First-principles data

Task: estimate the at 0 K, r2SCAN result for CaMoO3F2 (Cc).
Answer: largest clamped electro-optic coefficient 29.25 pm/V, largest n³r at constant strain 197.1 pm/V and maximum clamped electro-optic figure of merit n³r/ε (ε along the field) 14.15 pm/V

Task: estimate the at 0 K, r2SCAN result for NaVO3 (Cc).
Answer: largest clamped electro-optic coefficient 42.33 pm/V, largest n³r at constant strain 463.1 pm/V and maximum clamped electro-optic figure of merit n³r/ε (ε along the field) 18.76 pm/V

Task: estimate the at 0 K, the Pockels tensor result for CaTiSiO5 (C2/c).
Answer: largest clamped electro-optic coefficient 0.00 pm/V, maximum clamped n³r/ε (ε along the applied field) 0.00 pm/V and clamped Pockels figure of merit n³r maximised over direction 0.0 pm/V

Q: What does at 0 K, r2SCAN give for fresnoite-type barium titanium germanate (P4bm)?
A: The largest clamped electro-optic coefficient is 6.05 pm/V, the clamped Pockels figure of merit n³r maximised over direction is 35.7 pm/V and the maximum clamped n³r/ε (ε along the applied field) is 2.05 pm/V.

Task: estimate the at 0 K, r2SCAN result for NaPb2BiO6 (R3).
Answer: largest clamped electro-optic coefficient 4.97 pm/V, maximum clamped electro-optic figure of merit n³r/ε (ε along the field) 3.86 pm/V and largest n³r at constant strain 85.4 pm/V

Q: What does at 0 K, r2SCAN give for PbLaSbO6 (P312)?
A: The largest clamped electro-optic coefficient is 0.98 pm/V, the maximum clamped n³r/ε (ε along the applied field) is 0.56 pm/V and the clamped Pockels figure of merit n³r maximised over direction is 8.6 pm/V.

Q: What does at 0 K, r2SCAN give for chalcopyrite AGS (I-42d)?
A: The largest clamped electro-optic coefficient is 3.40 pm/V, the largest n³r at constant strain is 53.2 pm/V and the maximum clamped electro-optic figure of merit n³r/ε (ε along the field) is 5.89 pm/V.

Task: estimate the at 0 K, r2SCAN result for Ba2PbBrCl5 (Cm).
Answer: largest clamped electro-optic coefficient 19.36 pm/V, clamped Pockels figure of merit n³r maximised over direction 115.2 pm/V and maximum clamped n³r/ε (ε along the applied field) 6.33 pm/V

Task: estimate the at 0 K, r2SCAN result for silicon(IV) selenide (I-42d).
Answer: largest clamped electro-optic coefficient 3.85 pm/V, clamped Pockels figure of merit n³r maximised over direction 53.4 pm/V and maximum clamped n³r/ε (ε along the applied field) 6.86 pm/V

Q: What does at 0 K, r2SCAN+rVV10 give for KI3Br3 (P1)?
A: The largest clamped electro-optic coefficient is 8.62 pm/V, the clamped Pockels figure of merit n³r maximised over direction is 67.7 pm/V and the maximum clamped n³r/ε (ε along the applied field) is 13.68 pm/V.

Task: estimate the at 0 K, r2SCAN result for RbMoB3O8 (P1).
Answer: largest clamped electro-optic coefficient 10.94 pm/V, largest n³r at constant strain 46.3 pm/V and maximum clamped electro-optic figure of merit n³r/ε (ε along the field) 7.81 pm/V

Task: estimate the at 0 K, r2SCAN result for KOCN (R3m).
Answer: largest clamped electro-optic coefficient 1.10 pm/V, clamped Pockels figure of merit n³r maximised over direction 3.1 pm/V and maximum clamped n³r/ε (ε along the applied field) 0.88 pm/V

Q: What does at 0 K, r2SCAN+rVV10 give for HgAl2Te4 (I-42m)?
A: The largest clamped electro-optic coefficient is 9.57 pm/V, the largest n³r at constant strain is 239.2 pm/V and the maximum clamped electro-optic figure of merit n³r/ε (ε along the field) is 17.86 pm/V.

Q: What does at 0 K, r2SCAN give for Tl3NbO4 (P63)?
A: The largest clamped electro-optic coefficient is 14.62 pm/V, the clamped Pockels figure of merit n³r maximised over direction is 140.0 pm/V and the maximum clamped n³r/ε (ε along the applied field) is 6.03 pm/V.

Q: What does at 0 K, r2SCAN give for Rb2PbGeCl6 (Pc)?
A: The largest clamped electro-optic coefficient is 57.45 pm/V, the largest n³r at constant strain is 369.2 pm/V and the maximum clamped electro-optic figure of merit n³r/ε (ε along the field) is 21.96 pm/V.

Q: What does at 0 K, r2SCAN give for AgBe3ScS5 (R3m)?
A: The largest clamped electro-optic coefficient is 1.41 pm/V, the clamped Pockels figure of merit n³r maximised over direction is 22.2 pm/V and the maximum clamped n³r/ε (ε along the applied field) is 1.97 pm/V.

Q: What does at 0 K, r2SCAN give for Ca2PbMoO6 (Pc)?
A: The largest clamped electro-optic coefficient is 14.01 pm/V, the clamped Pockels figure of merit n³r maximised over direction is 164.2 pm/V and the maximum clamped n³r/ε (ε along the applied field) is 7.12 pm/V.

Task: estimate the at 0 K, r2SCAN result for chalcopyrite ZnSiAs2 (I-42d).
Answer: largest clamped electro-optic coefficient 2.94 pm/V, clamped Pockels figure of merit n³r maximised over direction 107.6 pm/V and maximum clamped n³r/ε (ε along the applied field) 8.52 pm/V

Task: estimate the at 0 K, the Pockels tensor result for anorpiment (diarsenic trisulfide).
Answer: largest clamped electro-optic coefficient 0.00 pm/V, maximum clamped electro-optic figure of merit n³r/ε (ε along the field) 0.00 pm/V and largest n³r at constant strain 0.00 pm/V

Q: What does at 0 K, r2SCAN give for ordered Mg0.25Hg0.5Zn0.25S (P2221)?
A: The largest clamped electro-optic coefficient is 9.52 pm/V, the largest n³r at constant strain is 154.9 pm/V and the maximum clamped electro-optic figure of merit n³r/ε (ε along the field) is 11.07 pm/V.

Q: What does at 0 K, r2SCAN give for LiAs2PO7 (P21)?
A: The largest clamped electro-optic coefficient is 11.90 pm/V, the clamped Pockels figure of merit n³r maximised over direction is 58.5 pm/V and the maximum clamped n³r/ε (ε along the applied field) is 7.00 pm/V.

Task: estimate the at 0 K, r2SCAN result for AgCdVO4 (P1).
Answer: largest clamped electro-optic coefficient 5.05 pm/V, largest n³r at constant strain 49.8 pm/V and maximum clamped electro-optic figure of merit n³r/ε (ε along the field) 2.87 pm/V

Task: estimate the at 0 K, r2SCAN result for SrBiO2I (I4mm).
Answer: largest clamped electro-optic coefficient 8.81 pm/V, largest n³r at constant strain 91.5 pm/V and maximum clamped n³r/ε (ε along the applied field) 5.91 pm/V

Q: What does at 0 K, r2SCAN give for perovskite lanthanum tungsten nitride?
A: The largest clamped electro-optic coefficient is 23.47 pm/V, the largest n³r at constant strain is 878.7 pm/V and the maximum clamped electro-optic figure of merit n³r/ε (ε along the field) is 16.80 pm/V.

Q: What does at 0 K, LDA give for NaMgRhH6 (F-43m)?
A: The largest clamped electro-optic coefficient is 5.04 pm/V, the largest n³r at constant strain is 54.6 pm/V and the maximum clamped n³r/ε (ε along the applied field) is 3.87 pm/V.

Q: What does at 0 K, r2SCAN give for LiGaGeSe4 (I-4)?
A: The largest clamped electro-optic coefficient is 4.60 pm/V, the largest n³r at constant strain is 65.0 pm/V and the maximum clamped electro-optic figure of merit n³r/ε (ε along the field) is 7.78 pm/V.

Q: What does at 0 K, r2SCAN give for barium tellurite (R3m)?
A: The largest clamped electro-optic coefficient is 10.24 pm/V, the clamped Pockels figure of merit n³r maximised over direction is 96.6 pm/V and the maximum clamped n³r/ε (ε along the applied field) is 7.13 pm/V.

Task: estimate the at 0 K, the Pockels tensor result for Cs3AgAuI5 (Pnma).
Answer: largest clamped electro-optic coefficient 0.00 pm/V, maximum clamped n³r/ε (ε along the applied field) 0.00 pm/V and clamped Pockels figure of merit n³r maximised over direction 0.0 pm/V